At the r²SCAN+rVV10 level, SeO (selenium monoxide) (space group P1) shows a calculated E_gap of 0.00 eV. At the BEEF-vdW level, the (11-20) surface of Co4PdNi (space group P-6m2) (slab thickness = 3.8 Å) shows a calculated E_gap of 0.00 eV. According to SCAN+rVV10, YAlIn2F8 (space group P-1) has a calculated E_gap of 3.02 eV. At the hybrid DFT (HSE06) level, Na2Ti6O13 (space group C2/m) shows a calculated E_gap of 4.70 eV. Experiment gives Na2Ti6O13 (C2/m) a band gap of 3.5 eV (powder). According to r²SCAN+U, Rb2BaU2O7 (space group I4/mmm) has a calculated E_gap of 2.44 eV. At the hybrid DFT (HSE06) level, K2CdPdF6 (space group Fm-3m) shows a calculated E_gap of 3.25 eV. At the BLYP level, the (100) surface of Sr2Au2Sb (space group Immm) (11.4 Å film) shows a calculated E_gap of 0.00 eV. At the hybrid DFT (HSE06) level, Sc6SnGe2Te3 (space group C2/m) shows a calculated E_gap of 0.00 eV. According to DFT (r2SCAN), Mg8Pd2Ag (space group Cm) has a calculated E_gap of 0.00 eV. At the hybrid DFT (HSE06) level, Mg2VSbO6 (space group R3) shows a calculated E_gap of 3.21 eV. According to MS-PBEl, Fe2MnPd (space group Fm-3m) has a calculated E_gap of 0.00 eV. At the DFT (r2SCAN) level, MgRuGa (space group Amm2) shows a calculated E_gap of 0.00 eV. According to hybrid DFT (HSE06), MgAuCu2 (space group I4/mmm) has a calculated E_gap of 0.00 eV. At the hybrid DFT (HSE06) level, Rb4OF2 (space group Pbam) shows a calculated E_gap of 2.96 eV. According to HISS+SOC, GeSc4STe6 (space group P-3m1) has a calculated E_gap of 0.70 eV. At the hybrid DFT (HSE06) level, Cs3Sr2PaSe6 (space group C2/m) shows a calculated E_gap of 2.99 eV. According to hybrid DFT (HSE06), NaSrAsS4 (space group Ama2) has a calculated E_gap of 2.75 eV. At the DD-RSH-CAM with spin-orbit coupling level, Y2HfO5 (space group Cmcm) shows a calculated E_gap of 7.36 eV. At the r²SCAN+rVV10 level, Nd3Dy (space group P63/mmc) (remark: 4f levels left out) shows a calculated E_gap of 0.00 eV. According to DD-r²SCANH with spin-orbit coupling, ZnBeSi2N4 (space group I-4) has a calculated E_gap of 5.64 eV. At the hybrid DFT (HSE06) level, Li2CuSbS4 (space group Pc) shows a calculated E_gap of 2.15 eV. At the DFT (r2SCAN) level, La6Pt2AuN (space group P21/c) shows a calculated E_gap of 0.00 eV. According to DFT (r2SCAN), Sc3Zr5N8 (space group R-3m) has a calculated E_gap of 0.00 eV. According to hybrid DFT (HSE06), K3LiPu2O9 (space group P-3m1) has a calculated E_gap of 2.71 eV. At the r²SCAN+D3(BJ) level, Y2Pd3ZnSi4 (space group P-4m2) (+2% equibiaxial strain in (001)) shows a calculated E_gap of 0.00 eV. At the evGW@r²SCAN level, SrAuO2 (space group C2/m) (under uniaxial strain of -1.5% in the [010] direction, other dimensions fixed) shows a calculated E_gap of 3.67 eV. At the DFT (r2SCAN) level, AuSb(PO4)2 (space group C2/m) shows a calculated E_gap of 1.98 eV. At the hybrid DFT (HSE06) level, Cu2CdSnSe3Te (space group Ama2) shows a calculated E_gap of 0.39 eV. According to DFT (PBEsol), the (110) surface of Zr4FeGa (space group P4/mcc) (slab thickness = 13.7 Å) has a calculated E_gap of 0.00 eV. At the evGW@r²SCAN level, MgC2 (space group P42/mnm) (+1.5% biaxial strain in the (110) plane) shows a calculated E_gap of 5.34 eV. According to hybrid DFT (HSE06), Zn4TeSe2S (space group I-42m) has a calculated E_gap of 2.41 eV. At the hybrid DFT (HSE06) level, PtBe5 (space group F-43m) shows a calculated E_gap of 0.33 eV.